Computed values

Within r2SCAN+rVV10 and r2SCAN, PdGeO₄ [C2/m, no. 12] is found to have an electron Frohlich coupling of 1.18, an electron polaron binding of 82 meV, an electron polaron mass of 1.5 m_e, a hole Frohlich coupling of 1.54, a hole polaron binding of 110 meV and a hole polaron mass of 3.0 m_e.
CuInO(AsO₄) [P-1, no. 2] was studied in r2SCAN+rVV10, where its density equals 5.73 g/cm³, its energy above competing phases equals 27 meV/atom and its cohesive energy equals 4.44 eV/atom.
Sr₂OF₂ [P4₂/mcm, no. 132] was studied in r2SCAN+rVV10, where its net moment equals 0.0 μB/atom.
CaYAl₆ [Pmm2, no. 25] was studied in DFT-r2SCAN, where its electrons per atom (filled shells, Y 4d) equals 2.4, its band centre from the Fermi level (filled shells, Y 4d) equals -1.89 eV, its electrons per atom (filled shells, Al 3p) equals 2.2 and its band centre from the Fermi level (filled shells, Al 3p) equals -3.27 eV.